Computed values

| Formula | Symmetry | Method | Rise of the phonon-limited resistivity with temperature at 300 K [% per K] |
|---|---|---|---|
| V4W3Al | Pmmm | Ziman's formula (on r2SCAN's electron-phonon coupling, with PBEsol's spin-orbit correction) | 0.388 |